Computed values

DFT-PBEsol gives Fe2SrBa3O9 (P-3m1) a magnetic moment of 0.00 μB/formula unit.

r2SCAN+rVV10 predicts that K2CN2 (C2/m) has a magnetic moment of 0.00 μB/formula unit.

r2SCAN+U predicts that CoCsO2 (C2/c) has a total spin moment of 1.33 μB/formula unit.

r2SCAN+rVV10 gives Co2Si3Se3 (R-3) a net magnetic moment of 0.00 μB/formula unit.

DFT (r2SCAN) gives TaFeO4 (P2/c) a net moment of 0.00 μB/formula unit.

r2SCAN+rVV10 gives HgBe4Se5 (P21) a magnetic moment of 0.00 μB/formula unit.

r2SCAN+rVV10 predicts that cubic carnegieite AlNaSiO4 has a magnetic moment of 0.00 μB/formula unit.

PBEsol+SOC predicts that PdCoRhV (Pmmm) (remark: doubtful; another spin order may be lower) has a magnetic moment of 0.73 μB per formula unit.

DFT (r2SCAN) gives RbTl2NbO4 (Imm2) a total magnetic moment per formula unit of 0.00 μB.

DFT (r2SCAN) predicts that Ru2HfGe (Fm-3m) has a magnetic moment per formula unit of 0.00 μB.

rev-vdW-DF2 predicts that Tl2O (R-3m) has a magnetic moment per formula unit of 0.00 μB.

rev-vdW-DF2 gives SnSe2 (P21/c) a magnetic moment of 0.00 μB per formula unit.